Ba3AlN3 [P63/m], elements: metals by DFT (r2SCAN) => formation energy of the most stable exchange antisite pair 3.28 eV
thallium telluride TlTe2 [Cmcm, orthorhombic] by r2SCAN+rVV10 => formation energy of the most stable exchange antisite pair 0.34 eV
tungsten iron boride WFeB [Pnma, orthorhombic] by DFT (r2SCAN) => formation energy of the most stable exchange antisite pair 2.02 eV
lanthanum copper antimonide La6Cu5Sb8 [I-4, tetragonal], elements: metals by DFT (PBEsol) => formation energy of the most stable exchange antisite pair 2.44 eV
iron titanium oxide Fe2TiO5 [Cmc21, orthorhombic], elements: metals by r2SCAN+U => formation energy of the most stable exchange antisite pair 0.09 eV
molybdenum cobalt silicide Mo3Co2Si3 [Cmcm, orthorhombic], elements: metals by DFT (r2SCAN) => formation energy of the most stable exchange antisite pair 2.45 eV
zirconium palladium antimonide ZrPdSb [Pnma, orthorhombic] by DFT (r2SCAN) => formation energy of the most stable exchange antisite pair 2.01 eV
CsSc3Te5 [Pnma] by r2SCAN+rVV10 => formation energy of the most stable exchange antisite pair 3.87 eV